Computed values

crystal  symmetry  functional  result
orthorhombic AuSc2  Pnma, orthorhombic  LDA  conventional cell volume 239.5 Å³; number of atoms in the cell 12
rhombohedral potassium lutetium sulfide (KLuS2)  R-3m, rhombohedral  PBEsol  cell volume V (hexagonal axes) 287.3 Å³; number of formula units Z 3
NbFeB  P-62m  r²SCAN  unit cell volume (9 atoms) 99.99 Å³
hexagonal Pd2Mg3Sr  P6/mmm, hexagonal  PBEsol  unit cell volume 128.8 Å³; number of formula units Z 1